Calculated properties

CuSc2(P2O7)2 (space group P21/c) / r²SCAN shifted to the HSE06 gap / long-wavelength refractive index: 1.60 / electronic part of the relative permittivity (εel): 2.56 / index of refraction n for 589 nm light: 1.62 / long-wavelength refractive-index anisotropy: 0.023 / birefringence value (Δn) at λ = 589 nm: 0.026 / νd: 51
K2NaFeO3 (space group Cmme) / r²SCAN+U shifted to the HSE06 gap / long-wavelength refractive index: 1.75 / electronic part of the relative permittivity (εel): 3.06 / index of refraction n for 589 nm light: 1.80 / long-wavelength refractive-index anisotropy: 0.028 / birefringence value (Δn) at λ = 589 nm: 0.030 / νd: 21